Simulation summary

Q: What does r2SCAN give for FeCo14Ga (space group Cmmm)?
A: The cell volume is 357.1 Å³ and the number of atoms in the cell is 32.

Task: estimate the LDA result for ZnCd3Te2Se2 (space group Cmm2).
Answer: cell volume V 454.2 Å³ and number of atoms in the cell 16

Q: What does r2SCAN give for Y3Pt7Ga4 (space group C2/m)?
A: The cell volume (28 atoms) is 494.8 Å³.

Task: estimate the PBEsol result for Y3InS6 (space group Cmc21).
Answer: unit cell volume 910.5 Å³ and number of formula units Z 4

Task: estimate the PET-MAD-S 1.6 (machine-learned potential) result for Mo2SbP (space group P-6m2).
Answer: cell volume V 67.31 Å³ and number of formula units Z 1

Task: estimate the PBEsol result for Ti8Sn (space group I4/mmm).
Answer: cell volume V 306.6 Å³ and number of atoms in the cell 18

Task: estimate the PBEsol result for BaCuCoAs2 (space group F222).
Answer: cell volume V 391.4 Å³, number of atoms in the cell 20 and volume per atom 19.57 Å³

Task: estimate the BLYP result for barium nickel fluoride (space group Cmc21).
Answer: volume of the unit cell 377.5 Å³, number of formula units Z 4 and volume per atom 15.73 Å³

Task: estimate the PBEsol result for RuIr (space group P-6m2).
Answer: conventional cell volume (Z = 1) 27.38 Å³

Task: estimate the MACE-MPA-0 (machine-learned potential) result for NaBaCoH6 (space group F-43m).
Answer: unit cell volume (36 atoms) 441.4 Å³

Task: estimate the PBEsol result for Pt3CuAl2 (space group P3m1).
Answer: unit cell volume (Z = 1) 85.81 Å³

Q: What does r2SCAN give for Nb4SiTe4 (space group Pbam)?
A: The cell volume V is 1009 Å³ and the number of atoms in the cell is 36.

Q: What does MACE-MPA-0 (machine-learned potential) give for CsCl-type AuY?
A: The conventional cell volume (Z = 1) is 47.00 Å³.

Task: estimate the MACE-MPA-0 (machine-learned potential) result for SrBaHfZrO6 (space group P4/mmm).
Answer: volume of the unit cell 296.2 Å³, number of formula units Z 2 and volume per atom 14.81 Å³

Q: What does HSE06 give for BeSe2 (space group Pa-3)?
A: The cell volume (12 atoms) is 204.7 Å³.

Task: estimate the PET-MAD-S 1.6 (machine-learned potential) result for Ag5In3Sb4 (space group Pmm2).
Answer: unit cell volume 283.1 Å³, number of formula units Z 1 and volume per atom 23.59 Å³

Q: What does r2SCAN give for PdSnTe (space group P213)?
A: The volume of the unit cell is 283.8 Å³, the number of formula units Z is 4 and the volume per atom is 23.65 Å³.

Q: What does r2SCAN+rVV10 give for CsSnSe3 (space group P-1)?
A: The cell volume V is 324.2 Å³ and the number of formula units Z is 2.

Q: What does r2SCAN+U give for MgFeO2 (space group I41/a)?
A: The unit cell volume is 313.0 Å³ and the number of atoms in the cell is 32.

Task: estimate the r2SCAN result for MgNi2Ir (space group Cmmm).
Answer: unit cell volume 100.9 Å³ and number of atoms in the cell 8

Task: estimate the r2SCAN result for K3NaOsO6 (space group R-3c).
Answer: unit cell volume (hexagonal axes) 1045 Å³ and number of formula units Z 6

Task: estimate the Stillinger-Weber (force field) result for Cd4Zn3Te7 (space group R3m).
Answer: volume of the unit cell (hexagonal axes, Z = 3) 1319 Å³ and volume per atom 31.41 Å³

Q: What does PBEsol give for Mn2Fe4Ni (space group R-3m)?
A: The unit cell volume (hexagonal axes, Z = 3) is 211.4 Å³ and the volume per atom is 10.06 Å³.

Q: What does PBEsol give for PtIr2NiGe4 (space group Pm)?
A: The unit cell volume (Z = 1) is 121.1 Å³ and the volume per atom is 15.14 Å³.